## ordered Cd0.375Hg0.625S [No. 156]
GGA-PBEsol results
volume of the conventional unit cell (16 atoms): 404.1 Å³

## Sc3GaN4 [C2/m]
PET-OMAD-S+D3(BJ) (machine-learned potential) results
volume of the conventional unit cell: 167.7 Å³
number of formula units Z: 2

## alpha-Fe2O3 [No. 167]
vdW-DF3-opt2 results
volume of the conventional unit cell (hexagonal axes): 292.5 Å³
number of atoms in the cell: 30

## BaPdAl intermetallic [No. 57]
r2SCAN meta-GGA results
volume of the conventional unit cell (Z = 4): 301.3 Å³

## lanthanum ruthenium boride (LaRu3B2) [No. 191]
GGA-PBE results
volume of the conventional unit cell (6 atoms): 82.32 Å³

## SrMgAg5 [I-4m2]
r2SCAN meta-GGA results
volume of the conventional unit cell: 289.5 Å³
number of formula units Z: 2

## lithium tin nitride (Li2SnN2) [No. 164]
SevenNet-l3i5+D3(BJ) (machine-learned potential) results
volume of the conventional unit cell (5 atoms): 49.79 Å³

## Au8Ga2Sb [C2/m]
PET-OMAD-S (machine-learned potential) results
volume of the conventional unit cell (22 atoms): 387.6 Å³
volume per atom: 17.62 Å³

## ScK2SbTe4 [No. 10]
optB86b-vdW results
volume of the conventional unit cell (Z = 1): 269.5 Å³

## vanadium tantalum tungsten carbide (VTaWC3) [No. 156]
GGA-PBEsol results
volume of the conventional unit cell: 60.17 Å³
number of formula units Z: 1

## MnGeO3 [C2/c]
r2SCAN meta-GGA results
remark: not the ground state
volume of the conventional unit cell (Z = 8): 474.5 Å³

## double perovskite BiYBa2O6
r2SCAN meta-GGA results
volume of the conventional unit cell (40 atoms): 636.8 Å³
volume per atom: 15.92 Å³

## calcium magnesium arsenide (CaMg2As2) [No. 164]
GGA-PBEsol results
volume of the conventional unit cell (Z = 1): 114.8 Å³

## ordered Si0.5Ge0.5 [No. 119]
GGA-PBE results
volume of the conventional unit cell: 69.51 Å³
number of atoms in the cell: 4

## CoPdSi [P4/nmm]
revTPSS results
volume of the conventional unit cell: 73.98 Å³
number of formula units Z: 2

## Cd4OS3 [No. 31]
BEEF-vdW results
volume of the conventional unit cell (Z = 2): 384.5 Å³

## strontium germanide (SrGe) [No. 63]
r2SCAN meta-GGA results
volume of the conventional unit cell: 461.8 Å³
number of formula units Z: 8

## Nb5Bi intermetallic [No. 65]
HSE06 hybrid DFT results
volume of the conventional unit cell (Z = 2): 225.0 Å³

## Bi2O2S [No. 139]
PW91 results
volume of the conventional unit cell (10 atoms): 185.9 Å³

## BaLaAgTeSe2 [Cmcm]
r²SCAN+rVV10 results
volume of the conventional unit cell: 752.4 Å³
number of atoms in the cell: 24

## rock-salt CrN
DFT-LDA results
remark: not the ground state
volume of the conventional unit cell: 64.18 Å³
number of formula units Z: 4

## palladium selenide (Pd6Se) [No. 123]
GGA-PBE results
volume of the conventional unit cell (Z = 1): 114.2 Å³
volume per atom: 16.31 Å³

## barium zirconium titanium oxide (BaZrTi2O7) [No. 5]
r2SCAN meta-GGA results
volume of the conventional unit cell: 337.5 Å³
number of atoms in the cell: 22
volume per atom: 15.34 Å³

## MgPd12Au3 intermetallic [No. 123]
r2SCAN meta-GGA results
volume of the conventional unit cell (Z = 1): 247.0 Å³
volume per atom: 15.44 Å³

## TlGeSe3 [No. 14]
r2SCAN meta-GGA results
volume of the conventional unit cell (40 atoms): 1273 Å³
volume per atom: 31.83 Å³

## NbMoCo4 intermetallic [No. 216]
GGA-PBE results
volume of the conventional unit cell (Z = 4): 298.4 Å³

## lithium titanium nitride (LiTiN3) [No. 12]
r²SCAN+D4 results
volume of the conventional unit cell: 190.6 Å³
number of atoms in the cell: 20

## WPb2 intermetallic [No. 180]
r2SCAN meta-GGA results
volume of the conventional unit cell (Z = 3): 199.7 Å³

## Sc3RuCo2Ga3 intermetallic [No. 189]
GGA-PBEsol results
volume of the conventional unit cell (9 atoms): 137.5 Å³
volume per atom: 15.27 Å³

## ordered SnTe0.5S0.5 [No. 6]
r²SCAN+rVV10 results
volume of the conventional unit cell: 115.2 Å³
number of atoms in the cell: 4
volume per atom: 28.80 Å³

## SrHfPd2 [P4/mmm]
HISS results
volume of the conventional unit cell (Z = 1): 87.74 Å³

## lithium manganese fluoride (LiMn2F7) [No. 15]
r²SCAN+U results
volume of the conventional unit cell: 457.2 Å³
number of atoms in the cell: 40